formula; symmetry; theory; remark; result
Ga2S3; Cm; r2SCAN+rVV10 and r2SCAN; signs depend on the cell's orientation; "piezoelectric stress constant (e11) 0.10 C m⁻²; piezoelectric stress constant (e12) -0.06 C m⁻²; piezoelectric stress constant (e13) -0.12 C m⁻²; piezoelectric stress constant (e15) -0.05 C m⁻²; piezoelectric stress constant (e24) -0.02 C m⁻²; piezoelectric stress constant (e26) -0.10 C m⁻²"
As1 O3 Sr1; P1, No. 1; DFT (r2SCAN); signs depend on the cell's orientation; "piezoelectric stress constant (e31) 0.06 C m⁻²; piezoelectric stress constant (e32) 0.18 C m⁻²; piezoelectric stress constant (e33) -0.22 C m⁻²; piezoelectric stress constant (e34) -0.25 C m⁻²; piezoelectric stress constant (e35) -0.05 C m⁻²; piezoelectric stress constant (e36) 0.20 C m⁻²"
rhombohedral Ca₃SiO₅; -; DFT (r2SCAN); signs depend on the cell's orientation; "piezoelectric stress constant (e15) -0.07 C m⁻²; piezoelectric stress constant (e22) -0.07 C m⁻²; piezoelectric stress constant (e31) 0.34 C m⁻²; piezoelectric stress constant (e33) 0.33 C m⁻²"
ordered Mg₀.₅Zn₀.₅O; Pmc2₁, No. 26; DFT (r2SCAN); signs depend on the cell's orientation; "piezoelectric stress constant (e15) 0.45 C m⁻²; piezoelectric stress constant (e24) 0.45 C m⁻²; piezoelectric stress constant (e31) 0.63 C m⁻²; piezoelectric stress constant (e32) 0.63 C m⁻²; piezoelectric stress constant (e33) -1.45 C m⁻²"
hexagonal TbInO₃; P6₃cm, No. 185; DFT (r2SCAN); signs depend on the cell's orientation; "piezoelectric stress constant (e15) 0.01 C m⁻²; piezoelectric stress constant (e31) -0.04 C m⁻²; piezoelectric stress constant (e33) 0.01 C m⁻²"